Q: What does DFT (r2SCAN) give for NdMnPO (space group #129)?
A: The magnetic ordering temperature in the mean-field approximation with 4f moments omitted is 1620 K, the Weiss temperature neglecting the 4f magnetic moments is -2490 K, the bandwidth of the spin-wave dispersion is 238 meV and the fastest spin-wave speed is 26 km/s.

Task: estimate the DFT (r2SCAN) result for Pr5Ru2O12 (space group #12).
Answer: magnetic ordering temperature in the mean-field approximation with 4f moments omitted 600 K, Weiss temperature neglecting the 4f magnetic moments 413 K, bandwidth of the spin-wave dispersion 229 meV and fastest spin-wave speed 17 km/s